Computed values

## HgCs6Br5 (C2/m)
r²SCAN+rVV10 results
energy above hull: 111 meV/atom
cohesive energy: 2.71 eV/atom
density: 3.99 g/cm³
formation energy with spin-orbit coupling: -1.652 eV/atom

## Sn2MgO5 (Cmcm)
DFT-r2SCAN results
energy above hull: 57 meV/atom
cohesive energy: 4.90 eV/atom
density: 5.46 g/cm³
formation energy with spin-orbit coupling: -2.087 eV/atom